(001) Ag(AsF6)2 surface [P-1], F termination above F and AsF by r2SCAN+rVV10 (remark: The electron affinity lies outside the usual range, so it may be wrong) => cleavage energy 14.8 meV/Å², average surface stress (fxx + fyy)/2 (positive in tension) 0.0 N/m
Ge3As2Te6 [R-3m], (0001) surface, ending in Te over As by r2SCAN+rVV10 => cleavage energy 20.7 meV/Å², average surface stress (fxx + fyy)/2 (positive in tension) 0.3 N/m